Q: What does r2SCAN meta-GGA give for Ga4CaNaAs4 (P-3m1)?
A: The total spin moment is 0.00 μB per formula unit.